| formula | space group | functional | remark | result |
|---|---|---|---|---|
| ScTi4N5 | C2/m | DFT (r2SCAN) | - | magnetic moment 0.00 μB/formula unit |
| Na4Cu2S3 | C2/m | DFT (r2SCAN) | - | total magnetic moment 0.00 μB per formula unit |
| FeAl2O4 | I41/amd | r2SCAN+U | - | magnetic moment 0.00 μB/formula unit |
| Ca3N2 | Ia-3 | DFT (r2SCAN) | - | magnetic moment per formula unit 0.00 μB |
| Ba3RhFeO6 | R-3c | PBE+U | other calculations of this phase find no net moment | magnetic moment 5.00 μB per formula unit |
| Rb$_4$Y$_3$NpS$_8$ | R-3m, #166 | r2SCAN+rVV10 | - | total spin moment 4.0 μB/formula unit |
| CuGaSn2O6 | Pmm2 | DFT (PBEsol) | - | net magnetic moment per formula unit 0.18 μB |
| Ni$_4$Be$_2$Al$_3$ | I4/mmm, #139 | DFT (r2SCAN) | - | net magnetic moment 0.00 μB/formula unit |